DFT results

* cobalt phosphosulfide (CoPS) in Pmn21, #31, under uniaxial strain of -2% in the [100] direction: GGA-PBEsol volume 12.9 Å³/atom
* AgAuAl2Te4 (silver gold aluminum telluride) in I-42m, #121: r2SCAN and r2SCAN+rVV10 (remark: signs depend on the cell's orientation) Pockels coefficient (r41) 4.57 pm/V, Pockels coefficient (r63) 3.95 pm/V
* La2SnTe (lanthanum tin telluride) in I41/amd, #141: r²SCAN calculated band gap 0.00 eV
* BiAlTeO6 in P312, electrons: HSE06+SOC Seebeck coefficient at 900 K (doping 1e+18 per cm³) -635 μV/K, Seebeck coefficient at 900 K (doping 1e+19 per cm³) -438 μV/K, Seebeck coefficient at 900 K (doping 1e+20 per cm³) -250 μV/K, Seebeck coefficient at 900 K (doping 1e+21 per cm³) -101 μV/K
* Fm-3m CaO(100) on Fm-3m TbN(100): r2SCAN+rVV10 work of separation 2.22 J/m², shortest distance across 2.41 Å, interface dipole -1.13 eV
* Li3CdSi (lithium cadmium silicide) in Cmcm, #63: r²SCAN interband ε2 (3 eV) 19, interband ε2 (5 eV) 5.9
* Cs3Ho2TmTe6 (cesium holmium thulium telluride) in C2/m, #12: HSE (remark: 4f levels left out) calculated band gap 1.90 eV
* sodium arsenide (Na3As) in P63/mmc, #194, electron carriers: r2SCAN+SOC (remark: The undoped crystal's own electrons and holes change the coefficient by 10 μV/K or more up to 10¹⁸ per cm³ at 900 K, and the second set's often at heavier doping and lower temperature too. Those values hang on the gap, and on giving electrons and holes the same relaxation time. r2SCAN usually makes a gap too narrow. HSE06 gives these bands a gap of 0.66 eV) Seebeck coefficient at 900 K (doping 1e+18 per cm³) -292 μV/K, Seebeck coefficient at 900 K (doping 1e+19 per cm³) -180 μV/K, Seebeck coefficient at 900 K (doping 1e+20 per cm³) -67 μV/K
* LaYSe3 (lanthanum yttrium selenide) in Pnma, #62: r2SCAN+rVV10 rms displacement at 298 K (Se, a) 0.091 Å, rms displacement at 298 K (Se, b) 0.086 Å, rms displacement at 298 K (Se, c) 0.090 Å
* La1 Lu1 Mg1 O6 Si1 in R3, #146: GGA-PBEsol formation energy -3.20 eV/atom
* Ba2LaTaO6 (barium lanthanum tantalum oxide) in C2/m, #12, barium-site vacancy, under the most favorable growth conditions for the defect: r2SCAN with HSE06 band edges (remark: further charges may be stable) formation energy with Fermi level in mid gap 0.15 eV
* K2CuIn3Se6 (potassium copper indium selenide) in C2/c, #15: rev-vdW-DF2 calculated band gap 0.63 eV
* Zr3Ir2RhIn3 intermetallic in P-62m, #189: r²SCAN volume 18.8 Å³/atom
* Ba3AlN3 in P63/m, at 300 K: r²SCAN lattice thermal conductivity within one 100 nm grain (a) 1.3 W/(m K), lattice thermal conductivity within one 100 nm grain (b) 1.3 W/(m K), lattice thermal conductivity within one 100 nm grain (c) 2.8 W/(m K)
* Ta5TiC3 (tantalum titanium carbide) in P3m1, #156: MACE-MPA-0 (machine-learned potential) lowest optical phonon at the zone centre (negative if imaginary) 45.14 cm⁻¹
* Zn3Se2Te in P3m1: PET-OMat-S (machine-learned potential) bulk modulus 50 GPa
* Fr2YbCl4 (francium ytterbium chloride) in I4/mmm, #139: r2SCAN+rVV10 shifted to the HSE06 gap refractive index at long wavelengths 1.67, electronic permittivity 2.79, refractive index at 589 nm 1.71, birefringence at long wavelengths 0.011, birefringence at 589 nm 0.016, onset of direct absorption at 1 per μm 3.35 eV
* TeS2 in P-3m1: r2SCAN+rVV10 electron effective mass 0.19 m_e
* Ca1 Ge2 O5 in P-1, #2, valence-band holes: r2SCAN+SOC Seebeck coefficient at 600 K (doping 1e+18 per cm³) 780 μV/K, Seebeck coefficient at 600 K (doping 1e+19 per cm³) 582 μV/K, Seebeck coefficient at 600 K (doping 1e+20 per cm³) 384 μV/K, Seebeck coefficient at 600 K (doping 1e+21 per cm³) 187 μV/K
* La4Mo2O11 (lanthanum molybdenum oxide) in P42/n, #86: r2SCAN+U formation energy -3.17 eV/atom
* Heusler Ru2TaAl in Fm-3m, #225: r²SCAN states at the Fermi level per eV per atom of its element (Ru 4d) 0.007, states at the Fermi level per eV per atom of its element (Ta 5d) 0.025, states at the Fermi level per eV per atom of its element (Al 3p) 0.001
* ScAl3N4(010) [wurtzite (11-20)]/CuAlS2(101) stack: r2SCAN+rVV10 with HSE06 band edges valence offset (film less substrate) -0.76 eV, conduction offset (film less substrate) 1.14 eV
* KGa3I8 in C2/m: r2SCAN+rVV10 energy above hull 56 meV/atom, cohesive energy 2.49 eV/atom, density 4.04 g/cm³, formation energy with spin-orbit coupling -0.670 eV/atom
* CdZn4S4Te in R3m: GGA-PBEsol formation energy -0.65 eV/atom